## ScSbSe3 [P21/m], at 300 K
r2SCAN+rVV10 results
frequency below which phonons contribute 50% of κL in 100 nm grains: 45 cm-1
frequency below which phonons contribute 90% of κL in 100 nm grains: 115 cm-1

## SmTbO2Br2 [P4mm]
r2SCAN+rVV10 results
E_form: -3.27 eV atom⁻¹

## C₁₀H₁₁N₃OS [P1̄, triclinic]
r2SCAN+rVV10 shifted to the HSE06 gap results
direct-transition absorption onset at α = 1 × 10⁴ cm⁻¹: 3.69 eV
computed onset energy in excess of the band gap Eg: 0.04 eV
direct-transition absorption onset at α = 10 × 10⁴ cm⁻¹: 4.66 eV
α at 589 nm (direct transitions only): 0.00 per μm
ideal solar cell efficiency for a 0.5 μm thick absorber with direct absorption only: 0.6 %

## SrY2Si3O10 [P-1], F on O's site, site 2i at 0.03 0.71 0.04
HSE06 results
(+1/-1) CTL above the VBM: 5.51 eV
(+1/-1) CTL below the CBM: 1.30 eV

## FeNi₄Ru [P1̄, triclinic]
r2SCAN results
μ0M: 1.09 T
spin polarisation at the Fermi level: -40 %

## BiSnIrO6 [P-31c]
r2SCAN results
shortest Ir–O bond length: 1.97 angstrom
shortest Sn–O bond length: 2.07 angstrom
shortest Bi–O bond length: 2.37 angstrom

## Pnma GeS(001) on P-4m2 InGaAs2(100) [zincblende (110)]
r2SCAN+rVV10 with HSE06 band edges results
VBO (film − the substrate): -0.212 eV
CBO (film − the substrate): 0.918 eV

## Sc₅Si₂Bi₂ [Cmce, orthorhombic]
r2SCAN results
stiffness matrix element C44: 33.1 GPa
stiffness matrix element C55: 53.5 GPa
stiffness matrix element C66: 34.6 GPa

## Na₂SbBr₅ [C2, monoclinic]
r2SCAN+rVV10 results
net magnetic moment μ: 0.00 Bohr magnetons per atom

## AgInSe₂ (101) on top of AgGaTe₂ (101), lattice match 2
r2SCAN+rVV10 with HSE06 band edges results
remark: not checked against measurements
VBO (film − the substrate): -0.56 eV
CBO (film − the substrate): -0.74 eV

## La₃Co₂Ga₃ [C2/m, monoclinic]
r2SCAN results
remark: metallic, and in good metals electrons carry most of the heat
bulk-to-shear modulus ratio: 2.10
longitudinal sound velocity vL: 3.91 km s⁻¹
transverse wave speed cT: 2.11 km s⁻¹
average sound velocity: 2.36 km s⁻¹
ΘD: 251 K
theoretical minimum κL: 0.58 W m-1 K-1

## Ca5Ga2As6 [Pbam], Se on As's site, site 4h at 0.16 0.1 0.5
r2SCAN with HSE06 band edges results
(+1/0) CTL above the VBM: 0.52 eV
(+1/0) CTL below the CBM: 0.18 eV
(0/-1) CTL above the VBM: 0.53 eV
(0/-1) CTL below the CBM: 0.17 eV